DFT results

* HfNbCu (space group P4/nmm): r²SCAN C_abs/V of a small sphere in water (400–700 nm) 11 μm²/μm³, C_abs/V of a small sphere in water (700–1350 nm) 5.5 μm²/μm³
* Ti2V2C3 (space group C2/m): r²SCAN C_abs/V of a small sphere in water (400–700 nm) 13 μm²/μm³, C_abs/V of a small sphere in water (700–1350 nm) 5.0 μm²/μm³
* CaLa2Ag (space group Immm): r²SCAN C_abs/V of a small sphere in water (400–700 nm) 23 μm²/μm³, C_abs/V of a small sphere in water (700–1350 nm) 4.3 μm²/μm³
* Sc3RhPd2 (space group P4/mmm): r²SCAN C_abs/V of a small sphere in water (400–700 nm) 27 μm²/μm³, C_abs/V of a small sphere in water (700–1350 nm) 7.2 μm²/μm³
* LaPdAgGe2 (space group I-4m2): r²SCAN C_abs/V of a small sphere in water (400–700 nm) 19 μm²/μm³, C_abs/V of a small sphere in water (700–1350 nm) 8.3 μm²/μm³
* Er2Au2Sn (space group P42/mnm): r²SCAN C_abs/V of a small sphere in water (400–700 nm) 16 μm²/μm³, C_abs/V of a small sphere in water (700–1350 nm) 3.8 μm²/μm³
* Hf2MoAl (space group P4/mmm): r²SCAN C_abs/V of a small sphere in water (400–700 nm) 8.7 μm²/μm³, C_abs/V of a small sphere in water (700–1350 nm) 5.2 μm²/μm³
* Y2Zn3In (space group Fmmm): r²SCAN C_abs/V of a small sphere in water (400–700 nm) 23 μm²/μm³, C_abs/V of a small sphere in water (700–1350 nm) 6.8 μm²/μm³
* LaFe2Si (space group R-3m): r²SCAN C_abs/V of a small sphere in water (400–700 nm) 18 μm²/μm³, C_abs/V of a small sphere in water (700–1350 nm) 5.0 μm²/μm³
* BaNi2Ge2 (space group Cmcm): r²SCAN C_abs/V of a small sphere in water (400–700 nm) 21 μm²/μm³, C_abs/V of a small sphere in water (700–1350 nm) 6.4 μm²/μm³
* HfTaB3 (space group Cmcm): r²SCAN C_abs/V of a small sphere in water (400–700 nm) 13 μm²/μm³, C_abs/V of a small sphere in water (700–1350 nm) 5.0 μm²/μm³
* La2CuZn (space group P4/mmm): r²SCAN C_abs/V of a small sphere in water (400–700 nm) 22 μm²/μm³, C_abs/V of a small sphere in water (700–1350 nm) 6.1 μm²/μm³